Q: What does r²SCAN+rVV10 give for CuYKSe$_3$ [P2$_1$/m]?
A: The energy above hull is 69 meV/atom, the cohesive energy is 4.28 eV/atom, the states at Fermi level is 0.57 per eV per atom, the unenhanced Sommerfeld coefficient is 8.10 mJ/(mol K²) and the density is 4.41 g/cm³.

Task: estimate the r²SCAN+U result for CaMnP2O7 [P-1].
Answer: isochoric heat capacity (50 K) 26 J/(mol K), isochoric heat capacity (100 K) 78 J/(mol K), isochoric heat capacity (200 K) 144 J/(mol K), isochoric heat capacity (298 K) 183 J/(mol K), isochoric heat capacity (600 K) 238 J/(mol K) and isochoric heat capacity (1000 K) 260 J/(mol K)

Task: estimate the r²SCAN result for Ce2Mn2C3 [C2/m].
Answer: energy above hull 19 meV/atom, cohesive energy 5.59 eV/atom, states at Fermi level 0.50 per eV per atom, unenhanced Sommerfeld coefficient 8.19 mJ/(mol K²) and density 7.31 g/cm³

Q: What does r²SCAN give for Ru$_5$FeTa$_2$B$_2$ [P4/mbm]?
A: The energy above hull is 0.0 meV/atom, the cohesive energy is 6.93 eV/atom, the states at Fermi level is 0.33 per eV per atom, the unenhanced Sommerfeld coefficient is 7.8 mJ/(mol K²), the density is 12.39 g/cm³ and the formation energy with spin-orbit coupling is -0.491 eV/atom.

Q: What does GGA-PBEsol give for ReV$_3$ [Fm$\bar{3}$m]?
A: The lowest optical phonon at the zone centre (negative if imaginary) is 218.1 cm⁻¹, the mean linear thermal expansion coefficient at 300 K is 6.166 10⁻⁶/K, the mean Grüneisen parameter at 300 K is 1.633, the heat capacity at constant pressure at 300 K is 93.08 J/(mol K) and the entropy at 298.15 K is 103.72 J/(mol K).

Experimentally, NiU6 (I4/mcm) has a density of 17.6 g/cm³.
Task: estimate the r²SCAN result for NiU$_6$ [I4/mcm].
Answer: energy above hull 69 meV/atom, cohesive energy 5.36 eV/atom, states at Fermi level 1.78 per eV per atom, unenhanced Sommerfeld coefficient 29.33 mJ/(mol K²), density 18.4 g/cm³ and formation energy with spin-orbit coupling -0.044 eV/atom

Q: What does r²SCAN+U give for RhCuBi$_2$O$_6$ [P2$_1$/c]?
A: The energy above hull is 85 meV/atom, the states at Fermi level is 0.27 per eV per atom, the unenhanced Sommerfeld coefficient is 6.3 mJ/(mol K²), the density is 9.08 g/cm³ and the formation energy with spin-orbit coupling is -1.010 eV/atom.

Q: What does r²SCAN give for zinc metavanadate (ZnV$_2$O$_6$) [P$\bar{1}$]?
A: The vibrational entropy (50 K) is 8.1 J/(mol K), the vibrational entropy (100 K) is 36.9 J/(mol K), the vibrational entropy (200 K) is 105.3 J/(mol K), the vibrational entropy (298 K) is 163.8 J/(mol K), the vibrational entropy (600 K) is 293.4 J/(mol K) and the vibrational entropy (1000 K) is 401.4 J/(mol K).

Q: What does r²SCAN+rVV10 give for Ba2PCl [R-3m]?
A: The vibrational entropy (50 K) is 26.8 J/(mol K), the vibrational entropy (100 K) is 70.8 J/(mol K), the vibrational entropy (200 K) is 130.4 J/(mol K), the vibrational entropy (298 K) is 168.4 J/(mol K), the vibrational entropy (600 K) is 236.8 J/(mol K) and the vibrational entropy (1000 K) is 287.6 J/(mol K).

Task: estimate the r²SCAN result for ZrRhAs [F-43m].
Answer: isochoric heat capacity (50 K) 15.6 J/(mol K), isochoric heat capacity (100 K) 44.7 J/(mol K), isochoric heat capacity (200 K) 65.1 J/(mol K), isochoric heat capacity (298 K) 70.2 J/(mol K), isochoric heat capacity (600 K) 73.5 J/(mol K) and isochoric heat capacity (1000 K) 74.4 J/(mol K)

Task: estimate the r²SCAN+rVV10 result for FeDy6Te2 [P-62m, hexagonal].
Answer: vibrational entropy (50 K) 69.3 J/(mol K), vibrational entropy (100 K) 178.2 J/(mol K), vibrational entropy (200 K) 319.5 J/(mol K), vibrational entropy (298 K) 405.9 J/(mol K), vibrational entropy (600 K) 560.7 J/(mol K) and vibrational entropy (1000 K) 675.0 J/(mol K)

Q: What does r²SCAN give for BiGaIn$_4$ [P4/mmm]?
A: The energy above hull is 113 meV/atom, the cohesive energy is 2.37 eV/atom, the states at Fermi level is 0.44 per eV per atom, the unenhanced Sommerfeld coefficient is 6.24 mJ/(mol K²), the density is 7.81 g/cm³ and the formation energy with spin-orbit coupling is 0.077 eV/atom.